{"formula": "SrGe2O5", "sg": "Cmce, #64", "xc": "r2SCAN", "B0 [GPa]": 123}
{"formula": "AuNi2Cu9", "sg": "P4/mmm, #123", "case": "with the lattice vectors of Pd9Ni2Au", "xc": "PBEsol+SOC", "calculated VBM–CBM gap [eV]": 0.00}
{"formula": "La4Ga2Si5", "sg": "P2/m", "xc": "r2SCAN", "intensity reflection coefficient at 450 nm [%]": 48, "intensity reflection coefficient at 550 nm [%]": 49, "intensity reflection coefficient at 633 nm [%]": 53, "intensity reflection coefficient at 650 nm [%]": 54}
{"formula": "manganese(II) nitride", "sg": "I4/mmm, #139", "measured": "formation enthalpy -191.63 kJ/mol (298 K)", "xc": "RPA@PBEsol", "remark": "doubtful: it includes the strain energy of another functional's geometry", "ΔEf [eV per atom]": -0.16}
{"formula": "NbSeBr3", "sg": "P2/c, #13", "xc": "r2SCAN + SOC", "remark": "The undoped crystal's own electrons and holes change the coefficient by 10 μV/K or more up to 10¹⁹ per cm³ at 900 K, and the second set's often at heavier doping and lower temperature too. Those values hang on the gap, and on giving electrons and holes the same relaxation time. r2SCAN usually makes a gap too narrow. HSE06 gives these bands a gap of 1.68 eV", "undoped conductivity σ divided by scattering time τ at 600 K [×10¹⁸ per Ω m s]": 0.00047, "undoped conductivity σ divided by scattering time τ at 900 K [×10¹⁸ per Ω m s]": 0.016}
{"formula": "Sc4BaSi5O17", "sg": "P21/m, #11", "xc": "r2SCAN", "energy spacing of the two uppermost valence bands [eV]": 0.00}
{"formula": "glassy Ag–Ge–Te (13 at.% Ag, 16 at.% Ge and 71 at.% Te)", "xc": "r2SCAN+rVV10", "remark": "a learned potential made the glass", "density [g cm⁻³]": 6.09}
{"formula": "Co8Si", "sg": "I4/mmm, #139", "xc": "r2SCAN", "density [g cm⁻³]": 8.50, "atomisation energy per atom [eV per atom]": 4.75, "DOS at EF [per eV per atom]": 0.61}
{"formula": "Cs2CaCd2S4", "sg": "C2/m", "xc": "vdW-DF3-opt1", "hole eff. mass (directional harmonic avg.) [m_0]": 0.807}
{"formula": "MnCo4Fe", "sg": "P6/mmm, #191", "case": "-1.2% [0001] uniaxial strain", "xc": "LDA", "remark": "doubtful", "net magnetic moment μ [Bohr magnetons per atom]": 0.55}
{"formula": "InVSc2C", "sg": "P4/mmm, #123", "xc": "r2SCAN", "net magnetic moment μ [Bohr magnetons per atom]": 0.37}
{"formula": "CdSn4P6O24", "sg": "R-3, #148", "xc": "r2SCAN", "mean Bader effective charge QB of Cd [e]": 1.48, "mean Bader effective charge QB of Sn [e]": 2.78, "mean Bader effective charge QB of P [e]": 3.91, "mean Bader effective charge QB of O [e]": -1.50}
{"formula": "rhombohedral potassium iodate", "xc": "LDA", "high-frequency dielectric constant": 4.72}
{"formula": "CrMo2Si", "sg": "Ama2, #40", "xc": "r2SCAN", "average Bader volume per Mo atom [Å³]": 14.7, "average Bader volume per Cr atom [Å³]": 10.8, "average Bader volume per Si atom [Å³]": 14.6}
{"formula": "NiTiSi", "sg": "P-62m, #189", "xc": "SevenNet-0 (machine-learned potential)", "lowest ω_opt(Γ) (< 0 if imaginary) [cm-1]": 129.0}
{"formula": "In0.1875Al0.125Ga0.6875N/Ga0.8125Al0.1875N heterojunction (substrate: ZnO(0001))", "xc": "HSE06 + SOC", "Ec(second layer) - Ec(first layer) [eV]": 0.490, "calculated energy gap of the first layer [eV]": 2.722, "calculated energy gap of the second layer [eV]": 3.342}